{"formula": "FeGa2Te4", "sg": "P-42m", "case": "[001] axis strained uniaxially by -2.4%", "xc": "HISS", "remark": "not the ground state", "maximum spin magnetic moment on a single atom [μB]": 3.662, "strain energy [meV atom⁻¹]": 2.237, "axial stress under uniaxial loading (tensile positive) [GPa]": -0.952}
{"formula": "AgZnAlF6", "sg": "P-31c", "case": "In-on-Zn substitution", "xc": "r2SCAN with HSE06 band edges", "remark": "further charges may be stable", "(1+/1-) level relative to the valence band maximum [eV]": 3.10}
{"formula": "Ac3BSe6", "sg": "Cmc21", "xc": "hybrid DFT (HSE06)", "calculated minimum direct band gap [eV]": 2.56, "calculated E_gap with SO coupling [eV]": 2.46}
{"formula": "CaY2Zn9", "sg": "R-3m", "xc": "DFT (r2SCAN)", "density of electronic states at εF [per eV per atom]": 0.50}